Calculated properties

| formula | symmetry | method | position of the reflectivity dip [nm] | reflectivity at the bottom of the spectral dip [%] |
|---|---|---|---|---|
| tetragonal InF | No. 129 | r2SCAN+rVV10 | 410 | 42 |
| HfTiPdCu | P4mm | DFT-r2SCAN | 650 | 50 |
| ZrPdPtAu | I-4m2 | DFT-r2SCAN | 540 | 50 |
| La2ScIr4Ge3 | P-4m2 | DFT-r2SCAN | 670 | 40 |
| tetragonal Cu4Ca2GeP3 | No. 115 | DFT-r2SCAN | 520 | 34 |
| tetragonal Mn4VTi5 | No. 123 | DFT-r2SCAN | 480 | 44 |
| tetragonal Co5Fe3 | No. 123 | DFT-r2SCAN | 450 | 49 |
| Bi2Te3-type In2Te3 | - | r2SCAN+rVV10 | 600 | 40 |
| MgHf5Rh6 | Immm | DFT-r2SCAN | 510 | 34 |
| monoclinic AsN2Se2 | No. 12 | r2SCAN+rVV10 | 520 | 23 |
| orthorhombic Au5Ba6Sb | No. 71 | DFT-r2SCAN | 410 | 20 |
| hexagonal AlAuY | No. 187 | DFT-r2SCAN | 420 | 30 |
| trigonal Cu2Pd2LaCa | No. 164 | DFT-r2SCAN | 610 | 46 |
| 1T-CrTe2 | - | r2SCAN+rVV10 | 650 | 31 |
| orthorhombic Cu3Te2S | No. 63 | DFT-r2SCAN | 440 | 24 |
| Ru2Zn3 | P4132 | DFT-r2SCAN | 690 | 54 |